{"formula": "Hf3Ti2Ir3", "sg": "#193", "xc": "r2SCAN", "density [g/cm³]": 14.36, "cohesive energy [eV/atom]": 7.13, "states at Fermi level [per eV per atom]": 0.91}
{"formula": "zinc-blende CuBr", "xc": "r2SCAN", "density [g/cm³]": 5.27, "energy above competing phases [meV/atom]": 48, "cohesive energy [eV/atom]": 2.94, "measured": "density = 5.137 g/cm³ (γ, 289 K, pycnometry), cohesive energy = 2.9 eV per atom"}
{"formula": "CsSbO3", "sg": "#163", "xc": "rev-vdW-DF2", "density [g/cm³]": 5.28, "energy above competing phases [meV/atom]": -13}
{"formula": "TiWN2", "sg": "#194", "xc": "r2SCAN", "density [g/cm³]": 10.92, "cohesive energy [eV/atom]": 6.65, "states at Fermi level [per eV per atom]": 0.31}
{"formula": "CrSiTe3", "sg": "#148", "xc": "r2SCAN", "density [g/cm³]": 5.22, "energy above competing phases [meV/atom]": -64, "cohesive energy [eV/atom]": 3.33, "measured": "density = 5.621 g/cm³ (hexagonal, calculated from X-ray cell)"}
{"formula": "Cr3GeN", "sg": "#63", "xc": "r2SCAN", "density [g/cm³]": 6.54, "energy above competing phases [meV/atom]": 17, "cohesive energy [eV/atom]": 4.16, "states at Fermi level [per eV per atom]": 0.61}
{"formula": "KV2O4", "sg": "P21/m", "xc": "PBE", "density [g/cm³]": 3.58, "energy above competing phases [meV/atom]": 31, "cohesive energy [eV/atom]": 5.70, "states at Fermi level [per eV per atom]": 0.66}
{"formula": "Tl6UO12", "sg": "#148", "xc": "PBEsol", "density [g/cm³]": 10.22}
{"formula": "ScHfN2", "sg": "#123", "xc": "r2SCAN", "density [g/cm³]": 9.14, "energy above competing phases [meV/atom]": -5, "cohesive energy [eV/atom]": 7.10, "states at Fermi level [per eV per atom]": 0.21}
{"formula": "Sc2RhIr", "sg": "#123", "xc": "r2SCAN", "density [g/cm³]": 9.66, "energy above competing phases [meV/atom]": 11, "cohesive energy [eV/atom]": 6.26, "states at Fermi level [per eV per atom]": 0.25}
{"formula": "β-USi2", "sg": "#191", "xc": "r2SCAN", "density [g/cm³]": 8.83, "cohesive energy [eV/atom]": 5.35, "states at Fermi level [per eV per atom]": 0.67, "measured": "density = 9.25 g/cm³ (β, hexagonal, X-ray)"}
{"formula": "Ti2N2IBr", "sg": "#59", "xc": "r²SCAN+D4", "density [g/cm³]": 4.63, "energy above competing phases [meV/atom]": 7}
{"formula": "C15 YPt2", "xc": "r2SCAN", "density [g/cm³]": 14.23, "cohesive energy [eV/atom]": 6.33, "states at Fermi level [per eV per atom]": 0.45}
{"formula": "Ti5ReSi4", "sg": "P4/m", "xc": "r2SCAN", "density [g/cm³]": 6.10, "cohesive energy [eV/atom]": 5.75, "states at Fermi level [per eV per atom]": 0.395}
{"formula": "SrGa2S4", "sg": "Fddd", "xc": "r2SCAN", "density [g/cm³]": 3.56, "energy above competing phases [meV/atom]": -51, "cohesive energy [eV/atom]": 4.13}
{"formula": "CoNiSi", "sg": "#189", "xc": "PBE", "density [g/cm³]": 7.45, "cohesive energy [eV/atom]": 5.23, "states at Fermi level [per eV per atom]": 0.75}
{"formula": "La5Mg4Al", "sg": "P4/m", "xc": "r2SCAN", "density [g/cm³]": 4.44, "energy above competing phases [meV/atom]": 11, "cohesive energy [eV/atom]": 3.19, "states at Fermi level [per eV per atom]": 0.99}
{"formula": "Mg2RhH2", "sg": "#139", "xc": "r2SCAN", "density [g/cm³]": 4.44, "cohesive energy [eV/atom]": 3.07, "states at Fermi level [per eV per atom]": 0.23}
{"formula": "tetragonal PtS", "xc": "r²SCAN+rVV10", "density [g/cm³]": 10.22, "energy above competing phases [meV/atom]": -101, "cohesive energy [eV/atom]": 5.12, "measured": "density = 10.04 g/cm³ (298 K), cohesive energy = 921 kJ/mol (heats of formation)"}
{"formula": "Li2Ir", "sg": "#164", "xc": "r2SCAN", "density [g/cm³]": 7.88, "cohesive energy [eV/atom]": 3.58, "states at Fermi level [per eV per atom]": 0.54}
{"formula": "HfNiSi", "sg": "Pnma", "xc": "r2SCAN", "density [g/cm³]": 10.18, "energy above competing phases [meV/atom]": -44, "cohesive energy [eV/atom]": 6.14, "states at Fermi level [per eV per atom]": 0.12}
{"formula": "B2 MgLa", "sg": "Pm-3m", "xc": "PBEsol", "density [g/cm³]": 4.546, "mean distance to the nearest neighbour [Å]": 3.383, "lattice constant a [Å]": 3.906, "mean distance from the La site to its 8 nearest neighbours [Å]": 3.383, "measured": "a = 3.97 Å (CsCl type)"}
{"formula": "Hf2GaSb3", "sg": "#115", "xc": "r²SCAN+rVV10", "density [g/cm³]": 10.03, "energy above competing phases [meV/atom]": -34, "cohesive energy [eV/atom]": 4.67, "states at Fermi level [per eV per atom]": 0.33}
{"formula": "ZrTi2Mo2", "sg": "#139", "xc": "LDA", "density [g/cm³]": 7.73, "states at Fermi level [per eV per atom]": 1.45}
{"formula": "LiMnO4", "sg": "#63", "xc": "r2SCAN", "density [g/cm³]": 2.93, "cohesive energy [eV/atom]": 4.20}
{"formula": "In2W3O12", "sg": "#146", "xc": "PBE", "density [g/cm³]": 4.45, "energy above competing phases [meV/atom]": 42, "cohesive energy [eV/atom]": 5.93}
{"formula": "NbTe", "sg": "#225", "xc": "LDA", "density [g/cm³]": 8.41, "states at Fermi level [per eV per atom]": 1.63}
{"formula": "TlCoF6", "sg": "#225", "xc": "r²SCAN+U", "density [g/cm³]": 4.67, "energy above competing phases [meV/atom]": 59}
{"formula": "LaBe2", "sg": "#191", "xc": "r²SCAN+rVV10", "density [g/cm³]": 4.39, "cohesive energy [eV/atom]": 3.77, "states at Fermi level [per eV per atom]": 0.747}
{"formula": "Rb2V2F11", "sg": "#139", "xc": "r2SCAN", "density [g/cm³]": 2.98, "energy above competing phases [meV/atom]": 56, "cohesive energy [eV/atom]": 4.47, "states at Fermi level [per eV per atom]": 0.73}
{"formula": "InAl2P3", "sg": "#119", "xc": "PBEsol", "density [g/cm³]": 3.296, "mean distance to the nearest neighbour [Å]": 2.401, "lattice constant a [Å]": 3.963, "lattice constant c [Å]": 16.79, "mean distance from the In site to its 4 nearest neighbours [Å]": 2.519}
{"formula": "SrSnN2", "sg": "#166", "xc": "r2SCAN", "density [g/cm³]": 6.73, "energy above competing phases [meV/atom]": 78}